Y2NiAl3 (P63/mmc) was studied in r²SCAN, where its ε1 at 633 nm equals 3.3 and its imaginary part of the relative permittivity at 633 nm equals 21.

Within r²SCAN, WPdAu (P4/nmm) is found to have an ε1 at 633 nm of -10 and an imaginary part of the relative permittivity at 633 nm of 26.

Sr7Al13 (P-3m1, #164) was studied in r²SCAN, where its ε1 at 633 nm equals -1.3 and its imaginary part of the relative permittivity at 633 nm equals 18.

AgPd2Se3 (P-3m1, #164) was studied in r²SCAN, where its ε1 at 633 nm equals 4.9 and its imaginary part of the relative permittivity at 633 nm equals 27.

Within r²SCAN, Ti4Mo3Pd (Pmmm, #47) is found to have an ε1 at 633 nm of -4.4 and an imaginary part of the relative permittivity at 633 nm of 24.

Within r²SCAN, Nb2V3Ir (P63/mmc, #194) is found to have an ε1 at 633 nm of 2.8 and an imaginary part of the relative permittivity at 633 nm of 36.

Within r²SCAN, Ni3PtGe4 (Pm) is found to have an ε1 at 633 nm of 2.6 and an imaginary part of the relative permittivity at 633 nm of 23.

V2Ru5P (Pbam) was studied in r²SCAN, where its ε1 at 633 nm equals 13 and its imaginary part of the relative permittivity at 633 nm equals 48.

AuZn2Sn (Cm) was studied in r²SCAN, where its ε1 at 633 nm equals -20 and its imaginary part of the relative permittivity at 633 nm equals 25.

Within r²SCAN, YFe6Si6 (P6/mmm, #191) is found to have an ε1 at 633 nm of 4.7 and an imaginary part of the relative permittivity at 633 nm of 21.

Within r²SCAN, Y12Rh6In (Im-3, #204) is found to have an ε1 at 633 nm of -0.15 and an imaginary part of the relative permittivity at 633 nm of 21.

Within r²SCAN, RbK2(CO3)2 (R-3m, #166) is found to have an ε1 at 633 nm of 0.94 and an imaginary part of the relative permittivity at 633 nm of 0.85.

Within r²SCAN, LaRhGe2 (Cmcm, #63) is found to have an ε1 at 633 nm of 0.71 and an imaginary part of the relative permittivity at 633 nm of 14.

Within r²SCAN, PdPtAuB (R3m, #160) is found to have an ε1 at 633 nm of -4.1 and an imaginary part of the relative permittivity at 633 nm of 19.

Within r²SCAN, TiIr2Cu (P4/mmm, #123) is found to have an ε1 at 633 nm of 18 and an imaginary part of the relative permittivity at 633 nm of 43.

Ca3Ag2Sn (P4/mmm, #123) was studied in r²SCAN, where its ε1 at 633 nm equals -8.5 and its imaginary part of the relative permittivity at 633 nm equals 9.7.

Within r2SCAN+rVV10, CuSbSe3 (Cmc21, #36) is found to have an ε1 at 633 nm of 1.3 and an imaginary part of the relative permittivity at 633 nm of 7.9.

Within r²SCAN, Ta3Nb2B6 (Cmmm, #65) is found to have an ε1 at 633 nm of -1.5 and an imaginary part of the relative permittivity at 633 nm of 20.

Within r²SCAN, Mg8NiIn5 (I-4, #82) is found to have an ε1 at 633 nm of -28 and an imaginary part of the relative permittivity at 633 nm of 22.

SrMg2Zn3 (Cmcm, #63) was studied in r²SCAN, where its ε1 at 633 nm equals -15 and its imaginary part of the relative permittivity at 633 nm equals 23.

Within r²SCAN, Pd5SnP (P4/mmm) is found to have an ε1 at 633 nm of -3.0 and an imaginary part of the relative permittivity at 633 nm of 26.

Within r²SCAN, SrLa2Ni2 (P4/mbm) is found to have an ε1 at 633 nm of -3.7 and an imaginary part of the relative permittivity at 633 nm of 20.

Within r²SCAN, Zr3NbO (Pm-3m, #221) is found to have an ε1 at 633 nm of -4.8 and an imaginary part of the relative permittivity at 633 nm of 23.

Rh3Zn2Al (Cmmm) was studied in r²SCAN, where its ε1 at 633 nm equals -0.63 and its imaginary part of the relative permittivity at 633 nm equals 14.